{"formula": "hexagonal Co6MoTa", "sg": "P-6m2, No. 187", "xc": "r2SCAN", "max. atomic moment [μB]": 1.26, "net magnetization [T]": 0.00, "modulus of the electron spin polarization P(EF) [%]": 0.00, "energy change from FM to the most stable non-FM ordering [meV per magnetic atom]": -13}